| crystal | space group | system | functional | remark | result |
|---|---|---|---|---|---|
| Y2GeTaN5 | Cmc21 | - | r2SCAN+SOC | The undoped crystal's own electrons and holes change the coefficient by 10 μV/K or more up to 10¹⁸ per cm³ at 600 K and up to 10¹⁹ at 900 K, and the second set's often at heavier doping and lower temperature too. Those values, of which some even have their sign reversed, hang on the gap, and on giving electrons and holes the same relaxation time. r2SCAN usually makes a gap too narrow. HSE06 gives these bands a gap of 1.14 eV | intrinsic c-axis conductivity normalised by the relaxation time τ at 300 K 7.1e-06 ×10¹⁸ per Ω m s; intrinsic c-axis conductivity normalised by the relaxation time τ at 600 K 0.0083 ×10¹⁸ per Ω m s; intrinsic c-axis conductivity normalised by the relaxation time τ at 900 K 0.11 ×10¹⁸ per Ω m s |
| Nb3SeI3Br3Cl | P3m1 | - | r2SCAN+rVV10 | - | theoretical direct band gap with SOC 0.82 eV |
| Ba2Pt4Ga3Bi | P-4m2 | - | r2SCAN meta-GGA | - | atomic volume 22.3 Å³ per atom |
| MgZr2Al | P4/mmm | - | r2SCAN meta-GGA | - | plasma frequency ωp 3.99 eV; √⟨v_F²⟩ 3.73 ×10⁵ m/s; ρ0 × λ 12.4 ×10⁻¹⁶ Ω m²; ħω_p,min 3.23 eV; largest principal plasma frequency 4.33 eV; ρλ product along the best axis 10.8 ×10⁻¹⁶ Ω m² |
| In3NP2 | C222 | - | PET-OMAD-S+D3(BJ) (machine-learned potential) | - | atomic volume 21.1 Å³ per atom |
| BaFeRhO6 | P312 | at 300 K | r2SCAN+U | - | median velocity of phonons carrying heat along the worst-conducting direction 1.8 km/s; median phonon scattering time for heat-carrying modes in the direction of poorest heat conduction 13 ps |
| Rb3La2PuO6 | C2/m | - | r2SCAN shifted to the HSE06 gap | - | theoretical onset–gap separation (E_onset − E_gap) 0.15 eV; direct-transition absorption coefficient α(589 nm) 0.00 per μm; maximum theoretical PV efficiency for a 0.5-micrometer-thick absorber (direct absorption only) 11.6 % |
| LaY4Pd5 | P4/mmm | - | r2SCAN meta-GGA | - | lanthanum 5d density of states at the Fermi energy per eV per lanthanum atom 1.08; lanthanum 4f density of states at the Fermi energy per eV per lanthanum atom 0.10; yttrium 4d density of states at the Fermi energy per eV per yttrium atom 0.66; palladium 4d density of states at the Fermi energy per eV per palladium atom 0.17 |
| ZrAsTe | P4/nmm | (001) surface | r2SCAN+rVV10 | - | work function Φ 4.56 eV |
| La4Sc | R-3m | - | r2SCAN meta-GGA | - | atomic volume 35.3 Å³ per atom |
| Pd5CdAl4 | P4/mmm | - | r2SCAN meta-GGA | - | real permittivity ε′ at 633 nm -8.7; absorptive part ε2 of the complex permittivity for 633 nm light 3.5 |
| Ba2AgMg | Amm2 | - | HSE06 hybrid DFT | - | lowest q = 0 optical phonon frequency ν_opt (minus sign if imaginary) 53.46 cm-1 |
| ordered Hf0.5Zr0.5S3 | Pm | holes | r2SCAN+SOC | - | S at carrier concentration 1e+18 cm⁻³ and T = 300 K 607 μV K⁻¹; S at carrier concentration 1e+19 cm⁻³ and T = 300 K 410 μV K⁻¹; S at carrier concentration 1e+20 cm⁻³ and T = 300 K 224 μV K⁻¹; S at carrier concentration 1e+21 cm⁻³ and T = 300 K 83 μV K⁻¹ |
| Cs2Ag2NpTe4 | C2/m | - | HSE06 hybrid DFT | - | theoretical minimum direct energy gap 0.91 eV |
| Sn3F8 | P21/c | - | r2SCAN+rVV10 | - | axial strain εa (%) at a volume strain of 1% 0.64; per cent change in b-axis length for a unit-cell volume change of 1 per cent 0.22; Δc/c0 in percent at a ΔV/V0 of 1% 0.11 |
| Sr2Zn3InGe4 | P-4m2 | - | r2SCAN meta-GGA | - | ε2^inter(0.5 eV) 15; ε2^inter(0.75 eV) 9.8; ε2^inter(1 eV) 10; ε2^inter(1.25 eV) 12; ε2^inter(1.5 eV) 16; ε2^inter(2 eV) 23 |
| YNiIr2B2 | Cmmm | - | r2SCAN meta-GGA | - | boron 2p occupation number per atom 2.6; DOS-weighted average of E − EF over occupied B 2p states -4.80 eV |
| Sc5ZrRu6 | C2/m | yttrium dopant on a scandium site (site 3 of 3), 1 out of 10 | r2SCAN meta-GGA | - | DOS near EF (about ±0.4 eV) 0.729 states/eV per atom |
| Cu2InAlTe4 | I-4 | - | r2SCAN and r2SCAN+rVV10 | signs depend on the cell's orientation | Pockels tensor component r63 (electronic part) -3.76 pm/V; Pockels tensor component r41 (electronic part) -3.86 pm/V; Pockels tensor component r13 (electronic part) 0.77 pm/V; Pockels tensor component r51 (electronic part) 0.79 pm/V |
| K2PbUBr8 | P2/m | - | r2SCAN+U | - | uranium 5f occupation number per atom 2.8; occupied U 5f band centre relative to the VBM -1.06 eV; bromine 4p occupation number per atom 5.4; occupied Br 4p band centre relative to the VBM -1.74 eV |
| HfMoRu | P21/m | - | r2SCAN meta-GGA | - | net magnetization 0.00 μB per atom |
| Sc3O3Se | R-3 | - | r2SCAN meta-GGA | - | in-plane (ab) electron effective mass 0.66 mₑ; electron m* (∥ c) 1.1 mₑ |
| Sm3Au3Bi4 | I-43d | gold antisite on the samarium site | DD-RSH-CAM | further charges may be stable; 4f levels left out | acceptor ionization energy (0/-) 0.00 eV; charge-state transition level (0/-) under the CBM 0.60 eV; charge-state transition level (-/2-) referenced to the VBM 0.04 eV; charge-state transition level (-/2-) under the CBM 0.56 eV |
| ZrNiGe half-Heusler | - | - | HSE06 hybrid DFT | - | electronic dielectric constant 17.7; refr. index 4.21; double refraction 0.000; reflectance in the transparent region below the gap 0.380; αe 10.2 Å³ per formula unit |
| MgAu4Al3 | I4/mmm | - | r2SCAN meta-GGA | - | bandgap calculated with spin–orbit coupling (SOC) 0.00 eV |
| CsMoH2Br8 | P-1 | - | r2SCAN+U+rVV10 | - | EFG Vzz (Cs) -2.14 ×10²¹ V/m²; cesium electric field gradient (EFG) asymmetry parameter 0.38; Cs quadrupolar coupling constant CQ (absolute value) 0.178 MHz; max. NQR freq. (Cs) 0.038 MHz; EFG Vzz (Mo) 9.43 ×10²¹ V/m²; molybdenum electric field gradient (EFG) asymmetry parameter 0.94 |
| CsBaVS4 | Pnma | - | r2SCAN+rVV10 shifted to the HSE06 gap | - | theoretical onset–gap separation (E_onset − E_gap) 0.15 eV; energy at which direct absorption first reaches 10 per micrometre 2.84 eV; direct-transition absorption coefficient α(589 nm) 0.00 per μm; maximum theoretical PV efficiency for a 0.5-micrometer-thick absorber (direct absorption only) 11.3 % |
| MnAlB | C2/m | (001) in-plane biaxial strain of +3.6% | HISS | - | theoretical minimum vertical band gap 0.806 eV; E_strain 31.15 meV per atom; mean in-plane normal stress in the tension-positive convention 13.12 GPa |
| La2Si2P5H | P21 | (100) facet | r2SCAN meta-GGA | - | specific surface energy 0.69 J m-2 |
| ScO2 | C2/m | - | r2SCAN meta-GGA | - | hull distance 77 meV per atom; cohesive energy (E_coh) 6.38 eV/atom; volumetric mass density 4.04 g/cm³ |
| LiPuSnCl6 | P-31c | - | r2SCAN+rVV10 | - | modulus of the Pu atomic spin moment with SO coupling 4.54 μB; net spin moment with SOC 4.86 μB per formula unit |
| Tl3Sc2CrS6 | C2/m | - | r2SCAN meta-GGA | - | largest local spin moment inside an integration sphere 2.80 μB |